compound, space group, method, result
KScZr2O6, Pmm2, MACE-MPA-0 (machine-learned potential), cell volume V 148.2 Å³; number of formula units Z 1; volume per atom 14.82 Å³
Nb2SeS, Fmm2, PBEsol, cell volume 1040 Å³; number of formula units Z 16; volume per atom 16.24 Å³
Si3C2Ge, P3m1, MACE-MPA-0 (machine-learned potential), unit cell volume 160.7 Å³; number of formula units Z 2
InTaN2, Pna21, r2SCAN, unit cell volume 338.7 Å³; number of atoms in the cell 16